Simulation summary

We ran r²SCAN+U on VSn2F6 [P-3m1, no. 164] and found that its magnetic moment per atom is 0.00 μB/atom.
We ran DFT (r2SCAN) on Cr2Tb2C3 [C2/m, no. 12] (remark: 4f moments left out) and found that its magnetic moment per atom is 0.00 μB/atom.
We ran DFT (PBEsol) on perovskite MnTlF3 (+1% uniaxial strain along [001]) and found that its magnetic moment per atom is 0.00 μB/atom.
We ran HSEsol on orthorhombic SnZnN2 [Pna21, no. 33] and found that its magnetic moment per atom is 0.00 μB/atom.
When TaNb2VTe8 [C2/m] is calculated with r²SCAN+rVV10, the magnetic moment per atom is 0.00 μB/atom.
When Pd2AgCs3F9 [P-3m1, no. 164] is calculated with DFT (r2SCAN), the magnetic moment per atom is 0.00 μB/atom.
When Cu2Rb3Br2Cl5 [I4/mmm, no. 139] is calculated with r²SCAN+U+rVV10, the magnetic moment per atom is 0.00 μB/atom.
When VOF2 [Cc, no. 9] is calculated with r²SCAN+U, the magnetic moment per atom is 0.08 μB/atom.
When InB [P21, no. 4] is calculated with DFT (r2SCAN), the magnetic moment per atom is 0.00 μB/atom.
We ran DFT (r2SCAN) on Sr4V2O21Se6 [Fdd2, no. 43] and found that its magnetic moment per atom is 0.00 μB/atom.
When Ba4Sb2Te [I-42d, no. 122] is calculated with r²SCAN+rVV10, the magnetic moment per atom is 0.00 μB/atom.
We ran DFT (r2SCAN) on ScTi5Ga3 [P63/mcm] and found that its magnetic moment per atom is 0.00 μB/atom.